SrRuGa3 [I4mm, No. 107] by AM05 => cell volume (Z = 2) 199.8 Å³
CePuMg2Hg4 [R-3m] by DFT-r2SCAN => cell volume (hexagonal axes, Z = 3) 580.1 Å³
K2PtSe2 [C2/m, No. 12] by DFT-HSE06 => unit cell volume (10 atoms) 274.3 Å³
SrSn3Te4 [Pm-3m] by rSCAN => unit cell volume 271.0 Å³, number of formula units Z 1
Na4CrO2F3 [P2_1/m, No. 11] by r2SCAN+rVV10 => unit cell volume (Z = 2) 220.8 Å³
NaLuO2 [R-3m] by DFT-r2SCAN => cell volume (hexagonal axes) 157.2 Å³, number of atoms in the cell 12
ZrTi2O6 [C2, No. 5] by MACE-MPA-0 (machine-learned potential) => cell volume (18 atoms) 378.7 Å³
W3ReGa2C [Fd-3m] by DFT-PBEsol => conventional cell volume (112 atoms) 1497 Å³
Na2CdTeS [P3m1, No. 156] by r2SCAN+rVV10 => unit cell volume 128.9 Å³, number of formula units Z 1
YAuSi [P6_3mc, No. 186] by BEEF-vdW => conventional cell volume 124.5 Å³, number of atoms in the cell 6
changchengite (IrBiS) by DFT-PBEsol => unit cell volume 231.1 Å³, number of formula units Z 4
Y5PtS4 [I4/mmm] by SevenNet-l3i5 (machine-learned potential) => volume of the conventional unit cell 439.6 Å³, number of formula units Z 2, volume per atom 21.98 Å³
K5LiSb2 [P63/mmc] by DFT-r2SCAN => volume of the conventional unit cell (16 atoms) 652.3 Å³
Sc2Al3P3S3 [Pmm2, No. 25] by DFT-r2SCAN => unit cell volume 260.6 Å³, number of formula units Z 1
SrZnC2O6 [R-3, No. 148] by DFT-HSE06 => unit-cell volume (hexagonal axes) 350.8 Å³, number of formula units Z 3
fcc Ca [Fm-3m, No. 225] by PET-OMat-S (machine-learned potential) => volume of the unit cell 168.2 Å³, number of atoms in the cell 4, volume per atom 42.05 Å³
HfTaW2Si4 [Pmmm] by PET-MAD-S 1.6 (machine-learned potential) => unit cell volume (Z = 1) 124.2 Å³
Ag3Te2 [P-3m1] by DFT (LDA) => unit cell volume 115.2 Å³, number of atoms in the cell 5
Ga3Sb3Se4Te5 [Cm] by PBE+D3(BJ) => unit-cell volume 797.9 Å³, number of atoms in the cell 30
L12 Cu3Ag [Pm-3m, No. 221] by DFT-HSE06 => volume of the conventional unit cell (Z = 1) 53.93 Å³, volume per atom 13.48 Å³
SrZn2Pd3 [P6/mmm, No. 191] by AM05 => unit cell volume 106.6 Å³, number of formula units Z 1
V4Zn2N [Fd-3m, No. 227] by DFT-r2SCAN => volume of the unit cell (112 atoms) 1335 Å³
Hf3Pb2 [P4/mbm, No. 127] by SevenNet-l3i5 (machine-learned potential) => cell volume V (Z = 2) 233.1 Å³, volume per atom 23.31 Å³
In2AlGaSSe3 [Pm] by PET-MAD-S 1.6+D3(BJ) (machine-learned potential) => volume of the conventional unit cell 207.7 Å³, number of formula units Z 1